DFT results

At the r²SCAN+U level, Mn(SO4)(OH) (C2/c, #15) shows a transport spin polarization for the optimal current direction of 0.00 %, a maximal altermagnetic spin-splitting energy of 0.00 eV, an average altermagnetic spin splitting of 0.000 eV and an energy by which the lowest altermagnetic ordering is favored over its best non-AM competitor of -3.2 meV per magnetic atom.